Task: estimate the PET-MAD-S 1.6 (machine-learned potential) result for As2CaSr2 (space group P-3m1, trigonal).
Answer: conventional cell volume (Z = 1) 156.6 Å³

Q: What does LDA give for ClK?
A: The conventional cell volume is 225.3 Å³ and the number of formula units Z is 4.

Task: estimate the r2SCAN+rVV10 result for Sr8PdCu2 (space group C2/m).
Answer: conventional cell volume 941.2 Å³ and number of formula units Z 2

Q: What does PET-MAD-S 1.6 (machine-learned potential) give for Si?
A: The conventional cell volume (8 atoms) is 161.4 Å³ and the volume per atom is 20.18 Å³.

Q: What does r2SCAN+rVV10 give for PoRb (space group Pbam, orthorhombic)?
A: The conventional cell volume (8 atoms) is 326.0 Å³.

Q: What does GGA-PBEsol give for CoNi3 (space group I4/mmm, tetragonal)?
A: The conventional cell volume (Z = 2) is 83.48 Å³ and the volume per atom is 10.43 Å³.

Task: estimate the r²SCAN result for MgS5Zn4 (space group P3m1, trigonal).
Answer: conventional cell volume 195.8 Å³ and number of formula units Z 1

Task: estimate the HSE06 result for NaCl-type NpSe.
Answer: conventional cell volume (Z = 4) 196.8 Å³